First-principles data

Within a calculation of effective masses (r2SCAN on HSE06's structure, without spin-orbit coupling), NiAs-type MgSe is found to have a r²SCAN mean hole effective mass m_h* of 1.47 m_e, an electron effective mass for density of states calculations of 0.60 m_e, a lightest principal electron mass of 0.29 m_e, an electron effective mass in the heaviest direction of 0.44 m_e, an energy separation to the next conduction band at the CBM of 4.62 eV and a valence-band DOS effective mass of 3.24 m_e.